B3LYP gives Mn2ZnAs2 in No. 164 (at the r2SCAN geometry) a computed band gap of 1.47 eV. PBEsol gives CoAg in R-3m (at 8 GPa) a change in volume of -4.486 %. r2SCAN predicts that Rb2AgGaF6 in Fm-3m has a nearest neighbours (Ga–F) of 1.90 Å, a nearest neighbours (Ag–F) of 2.40 Å and a nearest neighbours (Rb–F) of 3.05 Å. r2SCAN+U gives Li3Ni3TaO7 in R3 (temperature: 300) a share of the heat-carrying phonons' scattering that is by four-phonon collisions at 300 K by the Boltzmann equation in r2SCAN+U of 4.5 % and a free path beyond which half of the heat is carried at 300 K by the Boltzmann equation in r2SCAN+U of 46.8 nm. r2SCAN predicts that MnCo3 in No. 225 has a unscreened plasma energy of free electrons of 6.16 eV, a lowest plasmon of 7.41 eV, a plasmonic quality −ε1/ε2 at 633 nm of 0.61, a sunlight absorbed by an opaque piece of 35 %, a daylight through a 10 nm film of 23 % and a mean interband ε2 from 800 to 2500 nm of 28. r2SCAN with HSE06 band edges predicts that In vacancy in In2O3 in Pbcn (remark: further charges may be stable) has a zero phonon line (electron capture at charge +2) of 1.44 eV, a relaxation energy (electron capture at charge +2) of 0.76 eV, a mean phonon energy (electron capture at charge +2) of 54 meV, a lower bound on the Huang Rhys factor (electron capture at charge +2) of 14.1, a classical barrier to nonradiative capture (electron capture at charge +2) of 0.15 eV and an emission peak if radiative (electron capture at charge +2) of 0.68 eV. r2SCAN predicts that YRhGe in No. 63 has a permittivity at 633 nm (ε1) of 2.0 and a permittivity at 633 nm (ε2) of 26. HSE06 gives Na5Cd2InZr2O10 in No. 12 a computed band gap of 4.12 eV. PBEsol predicts that the (11-20) NaCd4P3 surface in No. 166 (6.5 Å slab) has a surface energy of 0.64 J/m². r2SCAN predicts that Sc4AuGaO in No. 63 has a mean Bader basin volume (Sc) of 11.8 Å³, a mean Bader basin volume (Au) of 36.1 Å³, a mean Bader basin volume (Ga) of 33.4 Å³ and a mean Bader basin volume (O) of 12.0 Å³. r2SCAN predicts that EuSbO4 in No. 14 has a sizes of spin moments (with spin-orbit coupling, Eu) of 5.91 μB and a net spin moment (with spin-orbit coupling) of 5.97 μB per formula unit. r2SCAN predicts that HfMnPt2 in No. 123 has a sizes of spin moments (with spin-orbit coupling, Mn) of 4.04 μB and a net spin moment (with spin-orbit coupling) of 4.21 μB per formula unit. MACE-MPA-0 (machine-learned potential) gives HfRhGa in No. 189 a volume of 16.7 Å³ per atom. HSE06+SOC gives p-type conduction in tolovkite (IrSbS) a Seebeck coefficient at 600 K (doping 1e+18 per cm³) of 638 μV/K, a Seebeck coefficient at 600 K (doping 1e+19 per cm³) of 440 μV/K, a Seebeck coefficient at 600 K (doping 1e+20 per cm³) of 248 μV/K and a Seebeck coefficient at 600 K (doping 1e+21 per cm³) of 92 μV/K. r2SCAN gives Y3Zn3Ga2 in No. 63 a volume of 20.7 Å³ per atom. r2SCAN gives InAlPSb in No. 25 a formation energy of -0.35 eV per atom. r2SCAN predicts that V3Mo3Ru in P21/m has a states at the Fermi level of 0.53 per eV per atom. r2SCAN+rVV10 gives C26H20N6O12 in No. 2 an electrons per atom (filled shells, C 2p) of 2.7, a band centre from the valence band top (filled shells, C 2p) of -4.90 eV, an electrons per atom (filled shells, H 1s) of 0.7, a band centre from the valence band top (filled shells, H 1s) of -5.77 eV, an electrons per atom (filled shells, O 2p) of 4.5 and a band centre from the valence band top (filled shells, O 2p) of -3.20 eV. r2SCAN gives the (001) surface of NaZnSb in P4/nmm a work function of 2.79 eV. r2SCAN with HSE06 band edges predicts that Sr on Ca's site in SrCa4O5 in C2/m (site 4i at 0.4 0 0.6, in the growth that favours it most) has a formation energy with Fermi level at valence band top (charge 0) of 0.18 eV. r2SCAN+D3(BJ) gives a two-dimensional crystal of HfNbSnS6 in No. 149 (1-layer slab) a cleavage energy of 0.34 J/m². r2SCAN gives the (210) surface of RhSbS in P213 (ending in 2 Sb over 2 Rh) a surface energy of 1.35 J/m². r2SCAN predicts that Zr7In3N2 in Cmmm has an absorption of a small sphere in water (400 to 700 nm) of 12 μm²/μm³ and an absorption of a small sphere in water (700 to 1350 nm) of 5.1 μm²/μm³. r2SCAN+rVV10 predicts that PdAuTe4 in C2/m has a unscreened plasma energy of free electrons of 5.34 eV, a least unscreened plasma energy over polarisations of 3.69 eV, a lowest plasmon of 16.85 eV, a plasmonic quality −ε1/ε2 at 633 nm of 1.3, a sunlight absorbed by an opaque piece of 23 % and a daylight through a 10 nm film of 23 %.